Simulation summary

B2 AlPd (space group Pm3̄m, no. 221) / PET-OMAD-S (machine-learned potential) / cell volume: 28.15 Å³ / number of atoms in the cell: 2 / volume per atom: 14.08 Å³
ZrPt4Au4 (space group I4/mmm) / EAM (force field) / cell volume V (18 atoms): 306.8 Å³
rhombohedral GeSn₂S₃Se₃ (space group R3, no. 146) / r2SCAN+rVV10 / unit cell volume (hexagonal axes, 27 atoms): 635.8 Å³
RbNbF3 (space group Pm-3m) / hybrid DFT (HSE06) (remark: doubtful: the cells may be in different spin or electronic states, so their differences needn't come from the stated change) / unit cell volume: 80.71 Å³ / number of atoms in the cell: 5 / volume per atom: 16.14 Å³
RbZnSeH (space group R-3m) / PET-OMAD-S (machine-learned potential) / volume of the unit cell (hexagonal axes, Z = 6): 539.0 Å³ / volume per atom: 22.46 Å³
orthorhombic Pb₂ZnSSe₂ (space group Imm2, no. 44) / TM / cell volume V: 291.2 Å³ / number of formula units Z: 2
tetragonal LuBa₂Cu₃O₆ (space group P4/mmm, no. 123) / DFT (r2SCAN) / unit cell volume (12 atoms): 174.3 Å³
hexagonal CaMg₇B₁₆ (space group P6/mmm, no. 191) / DFT (r2SCAN) / unit cell volume: 237.4 Å³ / number of formula units Z: 1